F-43m ScNiBi(110)/F-43m HfPdSn(110) | r2SCAN+rVV10 with HSE06 band edges | valence band offset Ev(ScNiBi) − Ev(HfPdSn): 0.293 eV | conduction band offset Ec(ScNiBi) − Ec(HfPdSn): -0.0834 eV
R-3c TeO3(01-12)/Fddd RuAl2(001), lattice match 2 | r2SCAN+rVV10 with HSE06 band edges | valence band offset Ev(TeO3) − Ev(RuAl2): -3.61 eV | conduction band offset Ec(TeO3) − Ec(RuAl2): -1.06 eV
I-42d CuInSe2(110)/Fd-3m Ge(110) | r2SCAN+rVV10 with HSE06 band edges | valence band offset Ev(CuInSe2) − Ev(Ge): -0.814 eV | conduction band offset Ec(CuInSe2) − Ec(Ge): -0.744 eV [expt.: the interface of Ge with CuInSe2: valence band offset = 0.48 eV (Ge's edge is the higher, amorphous Ge on fractured CuInSe2, staggered gaps, photoemission), conduction band offset = 0.25 eV (Ge's edge is the higher, amorphous Ge on fractured CuInSe2, staggered gaps, photoemission)]
F-43m TiPtGe(110) on I-42d CuInTe2(110) | r2SCAN+rVV10 with HSE06 band edges | valence band offset Ev(TiPtGe) − Ev(CuInTe2): 0.166 eV | conduction band offset Ec(TiPtGe) − Ec(CuInTe2): 0.839 eV